First-principles data

Ga2AsSb(001)–Sc5Sn3 interface | DFT (r2SCAN) | γ_int: -0.52 J m-2